Calculated properties

Q: What does r2SCAN give for Ba3SrCa4Si4 (space group Pm)?
A: The volume of the unit cell is 389.4 Å³ and the number of formula units Z is 1.

Q: What does HSE06+D3 give for F5V (space group P4/n, no. 85) (remark: doubtful: two programs disagree under rVV10)?
A: The volume of the unit cell (12 atoms) is 177.6 Å³.

Task: estimate the r2SCAN result for EuIr2Si2 (space group I4/mmm, no. 139).
Answer: volume of the unit cell (Z = 2) 170.9 Å³

Task: estimate the r2SCAN result for CaCu3Ge (space group P4mm, no. 99).
Answer: volume of the unit cell 84.59 Å³, number of atoms in the cell 5 and volume per atom 16.92 Å³

Q: What does PET-OMAD-S (machine-learned potential) give for AsBePRb4 (space group R3m, no. 160)?
A: The volume of the unit cell (hexagonal axes, 21 atoms) is 760.4 Å³.

Q: What does PBEsol give for As2Be2Sr (space group I4/mmm, no. 139)?
A: The volume of the unit cell is 180.3 Å³ and the number of formula units Z is 2.

Task: estimate the GFN1-xTB (tight binding) result for As5In6P (space group P3m1, no. 156).
Answer: volume of the unit cell 334.2 Å³ and number of formula units Z 1

Task: estimate the r2SCAN result for Ni2PdZr5 (space group P-4m2, no. 115).
Answer: volume of the unit cell (Z = 1) 146.2 Å³ and volume per atom 18.28 Å³

Task: estimate the EAM (force field) result for Pt6CuNi3Al6 (space group I4mm) (remark: doubtful: it relaxed to a cell whose proportions differ from the given one's by over 8%).
Answer: volume of the unit cell 456.4 Å³, number of formula units Z 2 and volume per atom 14.26 Å³

Task: estimate the r2SCAN+rVV10 result for AgCsPo3Th (space group Cmcm, no. 63).
Answer: volume of the unit cell 930.7 Å³, number of atoms in the cell 24 and volume per atom 38.78 Å³

Q: What does SOGGA11 give for SrMg2P2 (space group I4/mmm)?
A: The volume of the unit cell (10 atoms) is 238.7 Å³.

Task: estimate the HSE06 result for F6InNaTl2 (space group Fm-3m, no. 225).
Answer: volume of the unit cell 674.4 Å³ and number of formula units Z 4

Q: What does PBEsol give for Ge3Se4 (space group Pbam, no. 55)?
A: The volume of the unit cell is 310.1 Å³ and the number of formula units Z is 2.

Task: estimate the PET-MAD-S 1.6+D3(BJ) (machine-learned potential) result for CdHg2Zn3S6 (space group P3m1).
Answer: volume of the unit cell 266.4 Å³ and number of formula units Z 1

Q: What does r2SCAN give for Cl3Sn (space group P312, no. 149)?
A: The volume of the unit cell is 264.1 Å³ and the number of formula units Z is 2.

Q: What does AM05 give for ordered ZnS0.25Se0.25Te0.5 (space group I-42m, no. 121)?
A: The volume of the unit cell (16 atoms) is 390.9 Å³ and the volume per atom is 24.43 Å³.

Task: estimate the HSE06 result for BaCa7Cd2O10 (space group R-3m, no. 166).
Answer: volume of the unit cell (hexagonal axes) 854.4 Å³ and number of formula units Z 3

Task: estimate the SOGGA result for MoW3 (space group R-3m, no. 166).
Answer: volume of the unit cell (hexagonal axes) 186.4 Å³ and number of formula units Z 3

Task: estimate the r2SCAN result for NaCl-type PSc.
Answer: volume of the unit cell (8 atoms) 150.4 Å³

Task: estimate the PBEsol result for CoMnPd2 (space group Pmmm, no. 47).
Answer: volume of the unit cell (4 atoms) 52.90 Å³

Q: What does r2SCAN+SOC give for MgRh2Y2 (space group Immm, no. 71)?
A: The volume of the unit cell (10 atoms) is 208.1 Å³ and the volume per atom is 20.81 Å³.

Q: What does SevenNet-0 (machine-learned potential) give for FeSi-type MnSi?
A: The volume of the unit cell (Z = 4) is 92.70 Å³.

Task: estimate the r2SCAN+rVV10 result for Y2ThSbO4 (space group P4/mmm).
Answer: volume of the unit cell 141.6 Å³ and number of atoms in the cell 8

Task: estimate the r2SCAN+D4 result for Ru2Si2U (space group I4/mmm, no. 139).
Answer: volume of the unit cell (10 atoms) 164.2 Å³

Task: estimate the WC result for Cd2S3Sr (space group Cmmm, no. 65).
Answer: volume of the unit cell 304.0 Å³, number of formula units Z 2 and volume per atom 25.33 Å³

Task: estimate the r2SCAN result for CdGaSm (space group P-62m, no. 189).
Answer: volume of the unit cell (Z = 3) 206.0 Å³

Q: What does rev-vdW-DF2 give for BInN2 (space group P-6m2, no. 187)?
A: The volume of the unit cell (Z = 1) is 48.34 Å³.

Task: estimate the r2SCAN result for PtSrZn (space group P4/nmm, no. 129).
Answer: volume of the unit cell (6 atoms) 137.1 Å³ and volume per atom 22.85 Å³

Task: estimate the PET-OMat-S (machine-learned potential) result for PdVW (space group P4/nmm, no. 129).
Answer: volume of the unit cell 89.99 Å³, number of atoms in the cell 6 and volume per atom 15.00 Å³

Q: What does r2SCAN give for InN4TaZr (space group P41, no. 76)?
A: The volume of the unit cell (28 atoms) is 370.4 Å³.

Q: What does r2SCAN+rVV10 give for Cl6FrOs (space group C2/c, no. 15)?
A: The volume of the unit cell is 901.8 Å³ and the number of formula units Z is 4.

Task: estimate the r2SCAN result for LaVI5O16 (space group P21/c).
Answer: volume of the unit cell 1428 Å³ and number of formula units Z 4